Calculated properties

formula & space group & system & method & direction-averaged κ$_L$ (20 nm grains, 300 K, r²SCAN phonon BTE, one element's mass changed) [W/(m·K)] \\
\hline
Mg$_2$Cd$_3$TeS$_4$ & Cmc2$_1$ & temperature: 300, grain: 20, mass of: Mg, mass: 112.4 & Boltzmann equation in r2SCAN, with Mg's mass set to 112.4 & 1.29 \\